First-principles data

formula; symmetry; system; theory; remark; result
Na3SbO3; I-43m; Cl on O's site, in the growth that favours it most; r²SCAN with HSE06 band edges; -; "formation energy with Fermi level at valence band top (charge +1) 0.28 eV; formation energy with Fermi level at valence band top (charge 0) 2.16 eV; formation energy with Fermi level at valence band top (charge -1) 5.10 eV"
S1 Se7 Zn8; F-43m, cubic; N(Se) defect, site 4a at 0 0 0, in the growth that favours it most; r²SCAN with HSE06 band edges; -; "formation energy with Fermi level at valence band top (charge +1) 3.32 eV; formation energy with Fermi level at valence band top (charge 0) 2.71 eV; formation energy with Fermi level at valence band top (charge -1) 2.83 eV"
Mg1 N5 O2 P3 Sr1; P21/c, monoclinic; O(N) defect, site 4e at 0.32 0.02 0.7, in the growth that favours it most; r²SCAN with HSE06 band edges; -; "formation energy with Fermi level at valence band top (charge 0) 1.99 eV; formation energy with Fermi level at valence band top (charge -1) 4.86 eV"
Bi2 La4 S9; Pnma, orthorhombic; V(Bi) defect, site 4c at 0.43 0.25 0.44, in the growth that favours it most; r²SCAN+rVV10 with HSE06 band edges; further charges may be stable; "formation energy with Fermi level at valence band top (charge +1) 1.40 eV; formation energy with Fermi level at valence band top (charge -1) 2.80 eV; formation energy with Fermi level at valence band top (charge -2) 3.94 eV; formation energy with Fermi level at valence band top (charge -3) 4.71 eV"
Al1 Ge1 P1 Sr2; P21/m, monoclinic; C(P) defect, in the growth that favours it most; r²SCAN+rVV10 with HSE06 band edges; -; "formation energy with Fermi level at valence band top (charge +1) 2.48 eV; formation energy with Fermi level at valence band top (charge 0) 1.72 eV; formation energy with Fermi level at valence band top (charge -1) 2.00 eV"
Bi2PdZrO6; C2; Mn on Zr's site, in the growth that favours it most; r²SCAN with HSE06 band edges; "further charges may be stable; Its formation energy is below zero at every Fermi level, so either the crystal takes up this defect in bulk, or a competing phase that would limit it isn't listed"; "formation energy with Fermi level at valence band top (charge +3) -0.41 eV; formation energy with Fermi level at valence band top (charge 0) -0.39 eV; formation energy with Fermi level at valence band top (charge -2) 3.28 eV; formation energy with Fermi level at valence band top (charge -3) 5.09 eV"
Hf3ZrS8; R-3m; interstitial H, in the growth that favours it most; r²SCAN+rVV10 with HSE06 band edges; -; "formation energy with Fermi level at valence band top (charge +1) -0.09 eV; formation energy with Fermi level at valence band top (charge 0) 1.59 eV; formation energy with Fermi level at valence band top (charge -1) 3.28 eV"
Zn3InGaO6; R3m; Mg on In's site, in the growth that favours it most; r²SCAN with HSE06 band edges; further charges may be stable; "formation energy with Fermi level at valence band top (charge +1) 2.75 eV; formation energy with Fermi level at valence band top (charge -1) 2.54 eV"
antiperovskite Sr3GeO; Pnma, orthorhombic; B(Ge) defect, in the growth that favours it most; r²SCAN+rVV10 with HSE06 band edges; -; "formation energy with Fermi level at valence band top (charge +1) 2.46 eV; formation energy with Fermi level at valence band top (charge 0) 2.44 eV; formation energy with Fermi level at valence band top (charge -1) 2.77 eV"
wurtzite aluminum antimonide; -; V(Sb) defect, in the growth that favours it most; r²SCAN+rVV10 with HSE06 band edges; further charges may be stable; formation energy with Fermi level at valence band top (charge -3) 6.01 eV
Bi3 La1 Mg3; R-3, rhombohedral; Mg(i) defect, in the growth that favours it most; r²SCAN+rVV10 with HSE06 band edges; further charges may be stable; "formation energy with Fermi level at valence band top (charge +2) -0.92 eV; formation energy with Fermi level at valence band top (charge +1) 0.07 eV; formation energy with Fermi level at valence band top (charge 0) 1.09 eV"
Ba2 O8 Si2 Ti1; P4bm, tetragonal; K(Ba) defect, in the growth that favours it most; r²SCAN with HSE06 band edges; further charges may be stable; "formation energy with Fermi level at valence band top (charge +1) 2.44 eV; formation energy with Fermi level at valence band top (charge 0) 1.62 eV; formation energy with Fermi level at valence band top (charge -1) 3.06 eV"
Ag1 F4 Na1 Zn1; Imma, orthorhombic; F(i) defect, in the growth that favours it most; r²SCAN with HSE06 band edges; Its formation energy is below zero at every Fermi level, so either the crystal takes up this defect in bulk, or a competing phase that would limit it isn't listed; "formation energy with Fermi level at valence band top (charge 0) -0.40 eV; formation energy with Fermi level at valence band top (charge -1) 2.22 eV"
Ca4 N4 Si1; P21/c, monoclinic; La(Ca) defect, site 4e at 0.05 0.08 0.38, in the growth that favours it most; r²SCAN with HSE06 band edges; -; "formation energy with Fermi level at valence band top (charge +1) -1.59 eV; formation energy with Fermi level at valence band top (charge 0) 0.83 eV"
calcium pyrovanadate; C2/m, monoclinic; Ni(V) defect, in the growth that favours it most; r²SCAN with HSE06 band edges; -; "formation energy with Fermi level at valence band top (charge +1) 2.32 eV; formation energy with Fermi level at valence band top (charge 0) 3.60 eV; formation energy with Fermi level at valence band top (charge -1) 5.67 eV; formation energy with Fermi level at valence band top (charge -2) 8.28 eV"
Mg6 O8 Sn1; Fm-3m, cubic; Sb(Sn) defect, in the growth that favours it most; r²SCAN with HSE06 band edges; "further charges may be stable; The perfect crystal gains by a distortion that a defect or a carrier set off in another calculation, so it is probably unstable at 0 K, and these numbers are for the undistorted form"; "formation energy with Fermi level at valence band top (charge +1) -3.59 eV; formation energy with Fermi level at valence band top (charge -1) 6.94 eV"
barium orthogermanate; P21/c, monoclinic; O(i) defect, in the growth that favours it most; r²SCAN with HSE06 band edges; -; "formation energy with Fermi level at valence band top (charge +2) 0.49 eV; formation energy with Fermi level at valence band top (charge +1) 1.11 eV; formation energy with Fermi level at valence band top (charge 0) 2.21 eV; formation energy with Fermi level at valence band top (charge -1) 4.70 eV; formation energy with Fermi level at valence band top (charge -2) 7.38 eV"
As8 Ga7 In1; F-43m, cubic; Ga(i) defect, in the growth that favours it most; r²SCAN with HSE06 band edges; -; "formation energy with Fermi level at valence band top (charge +2) 2.14 eV; formation energy with Fermi level at valence band top (charge +1) 2.11 eV; formation energy with Fermi level at valence band top (charge 0) 3.15 eV"
Bi6 Ca1 O20 V4; P-1, triclinic; v(Ca) defect, in the growth that favours it most; r²SCAN with HSE06 band edges; -; "formation energy with Fermi level at valence band top (charge +4) 1.52 eV; formation energy with Fermi level at valence band top (charge +2) 2.21 eV; formation energy with Fermi level at valence band top (charge -2) 4.78 eV"
lanthanum sesquisulfide; Pnma, orthorhombic; F(S) defect, site 4c at 0.01 0.25 0.39, in the growth that favours it most; r²SCAN+rVV10 with HSE06 band edges; -; "formation energy with Fermi level at valence band top (charge +1) -1.27 eV; formation energy with Fermi level at valence band top (charge 0) 0.44 eV"
rubidium lanthanum tungstate; C2/m, monoclinic; Eu(La) defect, in the growth that favours it most; r²SCAN with HSE06 band edges; -; "formation energy with Fermi level at valence band top (charge +2) 0.32 eV; formation energy with Fermi level at valence band top (charge 0) 0.12 eV; formation energy with Fermi level at valence band top (charge -1) 3.31 eV"
rutile ZnF2; P42/mnm; interstitial Cu, in the growth that favours it most; r²SCAN with HSE06 band edges; -; "formation energy with Fermi level at valence band top (charge +3) -4.93 eV; formation energy with Fermi level at valence band top (charge +2) -4.42 eV; formation energy with Fermi level at valence band top (charge +1) -1.45 eV; formation energy with Fermi level at valence band top (charge -1) 9.73 eV"
lutetium tantalate; I41/a, tetragonal; V(O) defect, in the growth that favours it most; r²SCAN with HSE06 band edges; further charges may be stable; "formation energy with Fermi level at valence band top (charge +2) -5.82 eV; formation energy with Fermi level at valence band top (charge +1) -2.27 eV; formation energy with Fermi level at valence band top (charge 0) 1.86 eV"
double perovskite NaCa2IO6; -; O(i) defect, in equilibrium with the phases into which the crystal would decompose; r²SCAN with HSE06 band edges; -; "formation energy with Fermi level at valence band top (charge 0) 2.59 eV; formation energy with Fermi level at valence band top (charge -1) 6.46 eV; formation energy with Fermi level at valence band top (charge -2) 10.49 eV"